Compound; Symmetry; System; Method; Remark; Result; experiment
α-Zn₃BO₇P; -; -; DFT-r2SCAN; -; "minimum boron–oxygen bond distance d_min 1.38 angstrom; minimum phosphorus–oxygen bond distance d_min 1.53 angstrom; minimum zinc–oxygen bond distance d_min 1.98 angstrom"; -
MnCaOSe; Cmc2₁; -; r²SCAN and HSE06; -; "wavenumber of the most intense infrared band 329 cm-1; integrated molar absorption coefficient of the strongest IR band 372 km/mol; total integrated IR intensity 1811 km/mol; maximum polar-mode LO frequency ωLO 570 cm-1"; -
CuTiO3; P-1; -; DFT-r2SCAN; -; "energy above the convex hull 50 meV per atom; cohesive energy 5.67 eV atom⁻¹; calculated density 5.03 g cm⁻³"; -
SnI2; C2/m; -; r²SCAN+rVV10 shifted to the HSE06 gap; -; "theoretical offset of the absorption onset above the band gap 0.24 eV; threshold energy for direct absorption of 10 per micrometer 2.73 eV; coefficient of direct absorption for 589 nm light 0.00 per μm; ideal solar cell efficiency for a 0.5 μm thick absorber with direct absorption only 12.4 %"; -
NaMg₂NpO₆ (sodium magnesium neptunium oxide); R3; -; DFT-HSE06; -; "theoretical lowest direct bandgap 3.14 eV; theoretical band gap including spin-orbit coupling 2.80 eV; theoretical direct gap Eg,dir with spin-orbit coupling included 2.82 eV"; -
Mg2GeO4; R-3; -; DFT-r2SCAN; -; "theoretical widest band gap in the vicinity of the Fermi level 4.134 eV; theoretical gap between the highest occupied and lowest unoccupied levels 4.134 eV"; Mg2GeO4 (spinel, Fd-3m): optical gap 5.1 eV (film, spectroscopic ellipsometry)
Zn₃SSeTe; Imm2; (100) surface plane, 8.1-Å-thick slab; DFT-HSE06; -; surface energy 0.30 J/m^2; -
YCr₂B₆ (yttrium chromium boride); Immm; non-spin-polarized; DFT-r2SCAN; -; E_f -0.55 eV atom⁻¹; -
Ba2Pd3Ga4Sn; P-4m2; -; DFT-r2SCAN; -; D(EF) with spin-orbit interaction 0.55 per eV per atom; -
intermetallic Ni₁₅PtAl₄; P4/mmm; -; DFT-r2SCAN; -; "size of the spin moment per platinum atom with spin-orbit interaction included 0.34 μB; net spin moment with SOC 5.98 μB per formula unit"; -
zircon-type VBiO₄; -; under biaxial strain of +1.5% in the (001) plane; DFT (LDA); -; "E_strain 3.766 meV per atom; average in-plane normal stress (+ tensile, − compressive) 3.022 GPa"; -
HfPdPt2; P4/mmm; -; DFT-r2SCAN; -; "L* value 82; redness (a*) 2; CIE 1976 b* coordinate -1; chroma C* 2"; -
Tl2BaSn2Te4; C2/m; +3% uniaxial strain along [010], other dimensions held; DFT-r2SCAN; -; lowest zone-center optical phonon frequency (negative if imaginary) 12.59 cm-1; -
YbBaAsBr; R3m; -; r²SCAN+rVV10; -; "magnitude of e²qQ/h at the As site 20.6 MHz; highest ν_NQR(As) 10.3 MHz; electric field gradient Vzz at Br -3.42 ×10²¹ V/m²; bromine electric field gradient (EFG) asymmetry parameter 0.00; magnitude of e²qQ/h at the Br site 25.5 MHz; highest ν_NQR(Br) 12.8 MHz"; -
intermetallic Cu₅Zn₂Al; I4/mmm; (100) surface plane, 5.6-Å-thick slab; DFT-r2SCAN; doubtful; D(E) averaged from about 0.2 eV below to about 0.2 eV above EF 0.283 states/eV per atom; -
ThSi2-type YSi₂; I4₁/amd; under biaxial strain of +0.5% in the (110) plane; DFT-r2SCAN; -; "a-axis lattice constant 3.980 angstrom; unit cell dimension c 14.62 angstrom; calculated density 4.159 g cm⁻³; average nearest-neighbor distance 2.584 angstrom; minimum distance from Si to its nearest neighbors 2.351 angstrom; longest Si–neighbour distance in the first coordination sphere 2.405 angstrom"; "unstrained YSi2 (alpha-ThSi2 type, I41/amd): a = 4.04, c = 13.42 Å; unstrained YSi2 (tetragonal, I41/amd): density 4.39 g/cm³ (theoretical density)"
AcCrOTe2; C2/m; -; DFT-HSE06; -; theoretical energy gap 0.00 eV; -
intermetallic ScPt₂In; Fm3̄m; (100) surface plane, terminated by 2 Pt over ScIn; DFT-r2SCAN; -; electron work function 5.13 eV; -
intermetallic Ti₂FeIr; Fm3̄m; -; DFT-r2SCAN; -; "C11 308 GPa; C12 134 GPa; C44 84.0 GPa"; -
Al8P4As3Sb; P3m1; -2.25% uniaxial strain along [11-20], other dimensions held; DFT-r2SCAN; -; "average nearest-neighbor distance 2.398 angstrom; minimum distance from Sb to its nearest neighbors 2.539 angstrom; longest Sb–neighbour distance in the first coordination sphere 2.639 angstrom"; -
Co₂Sr₂P₂N; C2/m; -; DFT-r2SCAN; -; "magnitude of e²qQ/h at the N site 0.397 MHz; highest ν_NQR(N) 0.392 MHz"; -
CaPdPtGe2; P4/nmm; -; DFT-r2SCAN; -; "mean atoms-in-molecules (AIM) basin volume for Ca 13.8 Å³; mean atoms-in-molecules (AIM) basin volume for Pd 20.8 Å³; mean atoms-in-molecules (AIM) basin volume for Pt 25.3 Å³; mean atoms-in-molecules (AIM) basin volume for Ge 17.1 Å³"; -
Ca₂CrNbO₆ (calcium chromium niobium oxide); P2₁/c; start: r²SCAN; DFT (r²SCAN); -; r²SCAN bandgap before the G₀W₀ correction 1.99 eV; -
Ta₃GaAg₃KO₁₂; P2₁/m; neutral O vacancy (V_O), O-rich conditions; DFT-r2SCAN; -; energy of formation 0.26 eV; -
HfAs₂ (hafnium arsenide); Pnma; neutral As vacancy (V_As), 4c position, (x, y, z) = (0.12, 0.25, 0.46), arsenic-rich environment; DFT-r2SCAN; -; energy of formation 0.84 eV; -
YbBr₂ (ytterbium bromide); Pbcn; (010) surface plane, 8.1-Å-thick slab; DFT-HSE06; -; surface EA 2.52 eV; -
HfTiSi (hafnium titanium silicide); I4/mmm; -; DFT-r2SCAN; -; lowest zone-center optical phonon frequency (negative if imaginary) 107.8 cm-1; -
SrThB₂O₆; R3̄; -; DFT-r2SCAN; -; E_f -3.25 eV atom⁻¹; -
C₁₄H₁₂Cl₂O₂; P1̄; -; r²SCAN+rVV10; -; "C44 6.5 GPa; C55 4.4 GPa; C66 9.6 GPa; C14 -1.0 GPa; C15 -0.7 GPa; C16 0.7 GPa"; -
glassy Te₆₆Sb₂₅Se₉; -; -; a learned potential; -; "mass density (ρ) 5.944 g cm⁻³; number density (ρN) 29.398 atoms/nm³; mean coordination number 2.977"; -
intermetallic Ta₂NiIr; P4/mmm; -; DFT-r2SCAN; -; "plasma frequency ωp 6.27 eV; root mean square (RMS) electron velocity on the Fermi surface 5.57 ×10⁵ m/s; ρ0 × λ 7.67 ×10⁻¹⁶ Ω m²; plasma frequency along the direction where it is lowest 6.18 eV; max. plasma freq. 6.45 eV; product of resistivity and electron mean free path along the most favourable axis 7.57 ×10⁻¹⁶ Ω m²"; -
Ag₂Sn₃Se₈ (silver tin selenide); C2/m; -; r²SCAN+rVV10; -; "C11 55.0 GPa; C12 30.3 GPa; C13 42.0 GPa; C22 106 GPa; C23 41.8 GPa; C33 92.3 GPa"; -